Simulation summary

We ran optB88-vdW on GeSi2 [P-3m1] (at p = 1.5 GPa) and found that its volume per atom is 21.2 Å³/atom.